Computed values

Nb5Ir (No. 65) was studied in r2SCAN, where its elastic constant (C44) equals 72.4 GPa, its elastic constant (C55) equals 106 GPa and its elastic constant (C66) equals 81.3 GPa.
the body-centered tetragonal In(101)/monoclinic AlNbO4(001) interface was studied in r2SCAN+rVV10 (remark: this method failed a lab check: work of separation), where its work of separation equals 0.38 J/m².
K2Sc2P2O (No. 139) was studied in r2SCAN, where its nearest neighbours (Sc–O) equals 2.15 Å, its nearest neighbours (Sc–P) equals 2.76 Å and its nearest neighbours (K–O) equals 2.98 Å.
Within r2SCAN+rVV10 shifted to the HSE06 gap, YIn2AlSe6 (No. 15) is found to have a theoretical onset above band gap of 0.34 eV, an onset of direct absorption at 10 per μm of 2.92 eV, a direct absorption at 589 nm of 0.00 per μm and an efficiency of an ideal solar cell 0.5 μm thick by direct absorption of 13.5 %.